First-principles data

Crystal	Symmetry	Method	Remark	Result
Cs4NpF10	I4/m	DFT-r2SCAN	-	E_above_hull 0.0 meV atom⁻¹; cohesive energy Ec 4.18 eV per atom; density ρ 4.51 g/cm^3; ΔHf (incl. SOC) -3.140 eV per atom
C₁₀H₁₆N₁₀OS₂	No. 2	r2SCAN+rVV10	-	E_above_hull 176 meV atom⁻¹; cohesive energy Ec 4.51 eV per atom; density ρ 1.52 g/cm^3
Cs₂NbAtBr₅	No. 42	r2SCAN+rVV10	One compound that might be among its lowest competing phases, Nb12At21Br (structure by analogy, space group Pcc2, with 68 atoms in its primitive cell), went uncalculated, so the energy above the hull may be too low	E_above_hull 13 meV atom⁻¹
C₉H₁₄N₂O₇	No. 4	r2SCAN+rVV10	-	E_above_hull 199 meV atom⁻¹; cohesive energy Ec 4.64 eV per atom; density ρ 1.63 g/cm^3
ZnMnO2	I-42d	r2SCAN+U	-	E_above_hull 15 meV atom⁻¹; density ρ 5.05 g/cm^3
Ba₂CeFe₂O₆	No. 166	r2SCAN+U	-	E_above_hull 80 meV atom⁻¹; density ρ 5.49 g/cm^3
CaFe2(PO4)2	C2/c	r2SCAN+U	-	E_above_hull 6 meV atom⁻¹; density ρ 3.54 g/cm^3
SrNiP₂O₇	No. 14	r2SCAN+U	-	E_above_hull 3 meV atom⁻¹; density ρ 3.85 g/cm^3
MnTaV₂O₈	No. 65	DFT-r2SCAN	-	E_above_hull 37 meV atom⁻¹; cohesive energy Ec 6.24 eV per atom; density ρ 6.23 g/cm^3; ΔHf (incl. SOC) -2.636 eV per atom
Rh3InSnS2	R-3m	DFT-r2SCAN	-	E_above_hull 0.0 meV atom⁻¹; cohesive energy Ec 4.61 eV per atom; density ρ 8.09 g/cm^3; ΔHf (incl. SOC) -0.624 eV per atom
CeAm2O4	Pbam	r2SCAN+U	Two compounds that might be among its lowest competing phases, Ce15AmO24 (structure by analogy, space group C2, with 40 atoms in its primitive cell) and Ce5Am11O24 (structure by analogy, space group P1, with 40 atoms in its primitive cell), went uncalculated, so the energy above the hull may be too low	E_above_hull 2 meV atom⁻¹
RaFe2Se3	Pm	r2SCAN+rVV10	-	E_above_hull 0.0 meV atom⁻¹; cohesive energy Ec 4.35 eV per atom; density ρ 6.24 g/cm^3; ΔHf (incl. SOC) -1.074 eV per atom